DFT results

Sb2AsS2 (C2/m)
functional: r²SCAN+D4
volume of the unit cell (20 atoms): 493.8 Å³
volume per atom: 24.69 Å³

Ir2 Sc3 Zn1 (P4/mmm, tetragonal)
functional: PET-OMAD-S (machine-learned potential)
volume of the unit cell (Z = 1): 100.6 Å³

ordered TiSi0.75Ge0.25 (Cmmm, orthorhombic)
functional: DFT (r2SCAN)
volume of the unit cell (16 atoms): 237.0 Å³

N4 P1 Sc5 (R-3m, rhombohedral)
functional: DFT (PBE)
volume of the unit cell (hexagonal axes): 380.6 Å³
number of atoms in the cell: 30

Er1 Ge1 Ti1 (P4/nmm, tetragonal)
functional: SevenNet-l3i5 (machine-learned potential)
volume of the unit cell (6 atoms): 124.1 Å³
volume per atom: 20.69 Å³

Ca2 F6 Mg1 (Immm, orthorhombic)
functional: DFT (PBEsol)
volume of the unit cell: 219.2 Å³
number of formula units Z: 2
volume per atom: 12.18 Å³

Mo4 Sc3 (I4/mmm, tetragonal)
functional: PET-OMAD-S (machine-learned potential)
volume of the unit cell (14 atoms): 254.4 Å³

N3 Ta1 V2 (C2/m, monoclinic)
functional: DFT (r2SCAN)
volume of the unit cell (Z = 2): 118.2 Å³
volume per atom: 9.850 Å³

Hg3SeTe2 (Imm2)
functional: MACE-MPA-0 (machine-learned potential)
volume of the unit cell (12 atoms): 420.3 Å³

Cr16 Mo1 Nb4 V3 (P-43m, cubic)
functional: DFT (PBEsol)
volume of the unit cell: 309.3 Å³
number of atoms in the cell: 24

SrTaO3 (I4/mcm)
functional: DFT (r2SCAN)
volume of the unit cell (20 atoms): 261.4 Å³

AgC5N6H3 (P2_1/c, monoclinic)
functional: DFT (PBEsol)
volume of the unit cell (60 atoms): 648.0 Å³

Cd1 Pb1 S2 (P4/mmm, tetragonal)
functional: SCAN+rVV10
volume of the unit cell (4 atoms): 92.58 Å³

Al1 Rh5 Zn4 (P4/mmm, tetragonal)
functional: PET-OMAD-S (machine-learned potential)
volume of the unit cell: 131.0 Å³
number of atoms in the cell: 10

Be2 Co3 Ni1 Si2 (Pn-3m, cubic)
functional: DFT (r2SCAN)
volume of the unit cell (Z = 2): 153.0 Å³

ordered NiGe0.5Si0.5 (Pmc2_1, orthorhombic)
functional: PET-OMat-S (machine-learned potential)
volume of the unit cell: 103.1 Å³
number of atoms in the cell: 8
volume per atom: 12.89 Å³

Ag1 Cd1 P2 Sc1 (P3m1, trigonal)
functional: DFT (r2SCAN)
volume of the unit cell: 97.03 Å³
number of formula units Z: 1

Cu4 S4 Ti1 (I-42m, tetragonal)
functional: hybrid DFT (HSE06)
volume of the unit cell: 318.8 Å³
number of atoms in the cell: 18

Br2 I4 Pb3 (R-3m, rhombohedral)
functional: r²SCAN+rVV10
volume of the unit cell (hexagonal axes, 27 atoms): 1077 Å³

1T-TiS2 (P-3m1, trigonal)
functional: r²SCAN+D4
volume of the unit cell: 58.44 Å³
number of formula units Z: 1
volume per atom: 19.48 Å³

Ge3 In1 N3 (P2_1/m, monoclinic)
functional: DFT (r2SCAN)
volume of the unit cell: 1078 Å³
number of formula units Z: 10
volume per atom: 15.40 Å³

ordered Hf0.5Zr0.5SiO4 (P-4m2, tetragonal)
functional: DFT (PBE)
volume of the unit cell (12 atoms): 125.7 Å³

GePbCSn (P3m1)
functional: PET-OMat-S (machine-learned potential)
volume of the unit cell (12 atoms): 287.7 Å³

Ba1 I3 Rb1 (Pnma, orthorhombic)
functional: PET-MAD-S 1.6 (machine-learned potential)
volume of the unit cell: 944.6 Å³
number of formula units Z: 4